Computed values

Compound, Symmetry, Functional, Result
Mg2In3Ga4, C2/c, r²SCAN, electric field gradient Vzz at Mg 0.57 ×10²¹ V/m²; Mg-site field-gradient asymmetry parameter 0.54; magnitude of the Mg quadrupole coupling constant 2.73 MHz; frequency of the uppermost Mg NQR line 0.778 MHz
Ti2Rh9Zn, P4/mmm, r²SCAN, electric field gradient Vzz at Ti -0.27 ×10²¹ V/m²; Ti-site field-gradient asymmetry parameter 0.00; magnitude of the Ti quadrupole coupling constant 1.61 MHz; frequency of the uppermost Ti NQR line 0.345 MHz; electric field gradient Vzz at Zn 0.93 ×10²¹ V/m²; Zn-site field-gradient asymmetry parameter 0.00
Hg2Ga2IBr, Pmc21, r²SCAN+rVV10, electric field gradient Vzz at I -6.10 ×10²¹ V/m²; I-site field-gradient asymmetry parameter 0.82; magnitude of the I quadrupole coupling constant 101 MHz; frequency of the uppermost I NQR line 27.6 MHz; electric field gradient Vzz at Br 4.83 ×10²¹ V/m²; Br-site field-gradient asymmetry parameter 0.39
C2H14CuF8N2O4V2, P-1, r²SCAN+U+rVV10, electric field gradient Vzz at N 2.43 ×10²¹ V/m²; N-site field-gradient asymmetry parameter 0.18; magnitude of the N quadrupole coupling constant 1.20 MHz; frequency of the uppermost N NQR line 0.955 MHz; electric field gradient Vzz at Cu -19.6 ×10²¹ V/m²; Cu-site field-gradient asymmetry parameter 0.26
Rb3Ag2PdF9 (rubidium silver palladium fluoride), P-3m1, r²SCAN, electric field gradient Vzz at Ag 0.06 ×10²¹ V/m²; Ag-site field-gradient asymmetry parameter 0.00
Mg3PtN (magnesium platinum nitride), Pm-3m, r²SCAN, electric field gradient Vzz at Mg -4.02 ×10²¹ V/m²; Mg-site field-gradient asymmetry parameter 0.00; magnitude of the Mg quadrupole coupling constant 19.4 MHz; frequency of the uppermost Mg NQR line 5.81 MHz; electric field gradient Vzz at Pt 0.00 ×10²¹ V/m²; electric field gradient Vzz at N 0.00 ×10²¹ V/m²
SrLa4Sb5, Immm, r²SCAN+rVV10, electric field gradient Vzz at Sr -1.79 ×10²¹ V/m²; Sr-site field-gradient asymmetry parameter 0.46; magnitude of the Sr quadrupole coupling constant 13.2 MHz; frequency of the uppermost Sr NQR line 2.16 MHz
LaPtAl, Pnma, r²SCAN, electric field gradient Vzz at La 10.9 ×10²¹ V/m²; La-site field-gradient asymmetry parameter 0.11; magnitude of the La quadrupole coupling constant 54.4 MHz; frequency of the uppermost La NQR line 11.6 MHz; electric field gradient Vzz at Al -1.16 ×10²¹ V/m²; Al-site field-gradient asymmetry parameter 0.61
SbBr11, P-1, r²SCAN+rVV10, electric field gradient Vzz at Sb 10.9 ×10²¹ V/m²; Sb-site field-gradient asymmetry parameter 0.19; magnitude of the Sb quadrupole coupling constant 144 MHz; frequency of the uppermost Sb NQR line 42.8 MHz
TlLuGeTe3, P21/m, r²SCAN+rVV10, electric field gradient Vzz at Ge -4.61 ×10²¹ V/m²; Ge-site field-gradient asymmetry parameter 0.55; magnitude of the Ge quadrupole coupling constant 21.8 MHz; frequency of the uppermost Ge NQR line 3.55 MHz
(ClO2)RhF5, P21/c, r²SCAN+rVV10, electric field gradient Vzz at Rh -17.0 ×10²¹ V/m²; Rh-site field-gradient asymmetry parameter 0.62; electric field gradient Vzz at Cl -18.7 ×10²¹ V/m²; Cl-site field-gradient asymmetry parameter 0.36; magnitude of the Cl quadrupole coupling constant 37.0 MHz; frequency of the uppermost Cl NQR line 18.9 MHz
Cs2InCrF6 (cesium indium chromium fluoride), Fm-3m, r²SCAN+U, electric field gradient Vzz at Cs 0.00 ×10²¹ V/m²; electric field gradient Vzz at In -0.009 ×10²¹ V/m²; In-site field-gradient asymmetry parameter 0.00; magnitude of the In quadrupole coupling constant 0.164 MHz; frequency of the uppermost In NQR line 0.027 MHz; electric field gradient Vzz at Cr 0.00 ×10²¹ V/m²
KSbS2, C2/c, r²SCAN+rVV10, electric field gradient Vzz at K 1.35 ×10²¹ V/m²; K-site field-gradient asymmetry parameter 0.59; magnitude of the K quadrupole coupling constant 1.96 MHz; frequency of the uppermost K NQR line 1.04 MHz; electric field gradient Vzz at Sb -25.6 ×10²¹ V/m²; Sb-site field-gradient asymmetry parameter 0.73
Sr2SeAt2, P-3m1, r²SCAN+rVV10, electric field gradient Vzz at Sr 0.182 ×10²¹ V/m²; Sr-site field-gradient asymmetry parameter 0.00; magnitude of the Sr quadrupole coupling constant 1.34 MHz; frequency of the uppermost Sr NQR line 0.224 MHz; electric field gradient Vzz at Se -2.63 ×10²¹ V/m²; Se-site field-gradient asymmetry parameter 0.00
Y2PdSi (yttrium palladium silicide), Amm2, r²SCAN, electric field gradient Vzz at Pd 14.4 ×10²¹ V/m²; Pd-site field-gradient asymmetry parameter 0.01; magnitude of the Pd quadrupole coupling constant 230 MHz; frequency of the uppermost Pd NQR line 69.0 MHz; electric field gradient Vzz at Si 0.79 ×10²¹ V/m²; Si-site field-gradient asymmetry parameter 0.58
C16H14O2, P21212, r²SCAN+rVV10, electric field gradient Vzz at O -17.7 ×10²¹ V/m²; O-site field-gradient asymmetry parameter 0.27; magnitude of the O quadrupole coupling constant 10.9 MHz; frequency of the uppermost O NQR line 3.24 MHz